1. Rb₃La₂CeTe₆ (#12): r2SCAN+rVV10 shifted to the HSE06 gap calculated absorption edge offset above E_g 1.40 eV, E_onset (direct absorption, α = 10/μm) 4.03 eV, direct contribution to the absorption coefficient at 589 nm 0.00 per μm, maximum theoretical PV efficiency for a 0.5-micrometer-thick absorber (direct absorption only) 1.9 %
2. CrV2S6 (P2/c): r2SCAN+rVV10 shifted to the HSE06 gap calculated absorption edge offset above E_g 0.13 eV, direct contribution to the absorption coefficient at 589 nm 37 per μm, maximum theoretical PV efficiency for a 0.5-micrometer-thick absorber (direct absorption only) 18.5 %
3. Na₂TeI₆ (#148): r2SCAN+rVV10 shifted to the HSE06 gap calculated absorption edge offset above E_g 0.10 eV, E_onset (direct absorption, α = 10/μm) 2.72 eV, direct contribution to the absorption coefficient at 589 nm 0.00 per μm, maximum theoretical PV efficiency for a 0.5-micrometer-thick absorber (direct absorption only) 8.8 %
4. ordered ZnTe₀.₈S₀.₂ (#44): r2SCAN+rVV10 shifted to the HSE06 gap calculated absorption edge offset above E_g 0.29 eV, E_onset (direct absorption, α = 10/μm) 3.37 eV, direct contribution to the absorption coefficient at 589 nm 0.51 per μm, maximum theoretical PV efficiency for a 0.5-micrometer-thick absorber (direct absorption only) 16.9 %
5. InAsSe₃S (#1): r2SCAN+rVV10 shifted to the HSE06 gap calculated absorption edge offset above E_g 0.53 eV, E_onset (direct absorption, α = 10/μm) 2.59 eV, direct contribution to the absorption coefficient at 589 nm 0.00 per μm, maximum theoretical PV efficiency for a 0.5-micrometer-thick absorber (direct absorption only) 10.0 %
6. Pb₃Cd₂O₈ (#12): r2SCAN shifted to the HSE06 gap calculated absorption edge offset above E_g 0.52 eV, E_onset (direct absorption, α = 10/μm) 2.80 eV, direct contribution to the absorption coefficient at 589 nm 2.6 per μm, maximum theoretical PV efficiency for a 0.5-micrometer-thick absorber (direct absorption only) 17.4 %
7. In₂Cr₂TiS₆ (#12): r2SCAN shifted to the HSE06 gap calculated absorption edge offset above E_g 0.28 eV, E_onset (direct absorption, α = 10/μm) 1.70 eV, direct contribution to the absorption coefficient at 589 nm 31 per μm, maximum theoretical PV efficiency for a 0.5-micrometer-thick absorber (direct absorption only) 21.4 %
8. Li₃IrF₇ (#8): r2SCAN shifted to the HSE06 gap calculated absorption edge offset above E_g 0.04 eV, E_onset (direct absorption, α = 10/μm) 2.31 eV, direct contribution to the absorption coefficient at 589 nm 0.00 per μm, maximum theoretical PV efficiency for a 0.5-micrometer-thick absorber (direct absorption only) 6.6 %